First-principles data

Hydrogen in an interstitial position in TaZrC₂ (space group #141) was studied in r2SCAN (remark: in a cell of 16 atoms), where its binding energy of one added H atom equals -1.49 eV and its volume that one added H atom takes up equals 3.2 Å³. Within r2SCAN, hydrogen in an interstitial position in SnAlGaMgN₄ (space group #82) (remark: may include the filling of a band) is found to have a binding energy of one added H atom of -1.91 eV.